| crystal | space group | case | theory | remark | result |
|---|---|---|---|---|---|
| KAgTe | P-6m2 | - | PET-MAD-S 1.6 (machine-learned potential) | - | lowest optical phonon at the zone centre (negative if imaginary) 59.68 cm⁻¹; mean lattice thermal conductivity at 300 K 1.616 W/(m K); lattice thermal conductivity across the c axis at 300 K 2.076 W/(m K); lattice thermal conductivity along the c axis at 300 K 0.695 W/(m K); mean lattice thermal conductivity at 300 K with a single isotope of each element 1.625 W/(m K) |
| I-Cu2MoS4 | I-42m | at 600 K | r²SCAN+rVV10 | - | median free path (heat carriers) 17 nm; median speed (heat carriers) 2.4 km/s; median lifetime (heat carriers) 6.6 ps |
| CsCuThSe3 | Cmcm | - | r²SCAN+rVV10 | - | band centre from the valence band top (filled shells, Th 5f) -1.33 eV; electrons per atom (filled shells, Se 4p) 4.7; band centre from the valence band top (filled shells, Se 4p) -2.26 eV |
| Mo2As3 | C2/m | - | DFT-r2SCAN | - | bulk modulus 125 GPa |
| V2RuRh | C2/m | - | r²SCAN + spin-orbit coupling | - | magnetic anisotropy constant 0.020 MJ/m³; magnetic anisotropy energy 0.0034 meV per magnetic atom |
| Ti4CoNi3 | Pmma | - | r²SCAN + spin-orbit coupling | - | orbital moments (spins along a, Co) 0.044 μB |
| CrSiTe3 | R-3 | - | r²SCAN+rVV10 | - | band centre from the valence band top (filled shells, Te 5p) -2.57 eV |
| CaV2O6 | C2/m | Bi substitutional on vanadium (Bi_{V}), 1 in 6 | revM06 | - | calculated widest gap near the Fermi level 5.943 eV; calculated gap between filled and empty levels 5.943 eV |
| LiSr2ReN4 | P2_1/m | (10-1) slab | r²SCAN+rVV10 | - | surface energy 0.68 J/m² |
| TiS2 | R-3m | - | r²SCAN+rVV10 | elastically unstable | elastic constant (C11) 142 GPa; elastic constant (C12) 29.1 GPa; elastic constant (C13) 6.4 GPa; elastic constant (C33) 30.5 GPa; elastic constant (C44) -5.6 GPa; elastic constant (C14) 0.7 GPa |
| Sr2BiCrO6 | C2/m | - | r²SCAN+U | - | elastic constant (C11) 260 GPa; elastic constant (C12) 79.7 GPa; elastic constant (C13) 113 GPa; elastic constant (C22) 259 GPa; elastic constant (C23) 96.5 GPa; elastic constant (C33) 260 GPa |
| SrY2F8 | C2/m | p-type carriers | HSE06 + spin-orbit coupling | The holes are so heavy that they may hop rather than move in bands, which the calculation assumes | highest power factor over relaxation time (300 K) 11 ×10¹⁰ W/(m K² s); highest power factor over relaxation time (600 K) 11 ×10¹⁰ W/(m K² s); highest power factor over relaxation time (900 K) 12 ×10¹⁰ W/(m K² s) |
| LaPtAuSn2 | P4/nmm | - | DFT-r2SCAN | - | interband ε2 (3 eV) 12; interband ε2 (5 eV) 7.0 |
| SnSe monolayer supported on VSe2 | - | - | r²SCAN+rVV10 | - | unrelaxed work of separation 0.370 J/m²; spacing 3.23 Å; work function of the contact 5.22 eV; change of vacuum level on adding the sheet -0.491 eV |
| CrFe4Rh | F-43m | - | SevenNet-0 (machine-learned potential) | - | bulk modulus 155 GPa |
| Ca2Pd3Si2 | C2/m | - | DFT-r2SCAN | - | bulk modulus 74 GPa |
| cubic ZnSe(110)/cubic SrTiO3(100) stack, coincidence cell 3 | - | - | r²SCAN+rVV10 | - | work of separation 0.639 J/m²; shortest distance across 1.94 Å; interface dipole 2.42 eV |
| Hf4Ni5Sn4 | P-43m | - | DFT-r2SCAN | the magnetic order is undecided | magnetic moment 0.02 μB per atom |
| Ta3RhPt2 | P4/mmm | - | DFT-HSE06 | - | calculated band gap 0.00 eV |
| V2Ru5Ir | Amm2 | - | DFT-r2SCAN | - | magnetisation 0.065 T; spin polarisation at Fermi level 9 % |
| Hf2TaVGe2 | Immm | - | DFT-r2SCAN | - | states at the Fermi level 0.41 per eV per atom |
| Au(O2)F | C222_1 | - | r²SCAN+rVV10 | - | mean Bader basin volume (Au) 19.1 Å³; mean Bader basin volume (O) 11.1 Å³; mean Bader basin volume (F) 12.5 Å³ |
| Pd3Ni2 | C2/c | - | DFT-r2SCAN | - | shortest distance between two atoms 2.575 Å |
| LaMg3Ni | P2_1/m | - | r²SCAN+DMFT at 600 K with a fixed double counting, paramagnetic | - | paramagnet's gap by DMFT 0.0 eV; mass enhancement by DMFT 1.05; electronic heat capacity coefficient γ by DMFT, per formula unit 6.1 mJ/(mol K²); largest instantaneous local moment along one axis by DMFT 0.92 μB; paramagnet's largest lasting local moment along one axis by DMFT 0.02 μB |